Computed values

Ziman's formula (on r²SCAN's electron-phonon coupling, with PBEsol's spin-orbit correction) predicts that hafnium dodecaboride [Fm-3m, cubic] has a rise of the phonon-limited resistivity with temperature at 300 K in r2SCAN, with any correction for spin-orbit coupling of 0.372 % per K.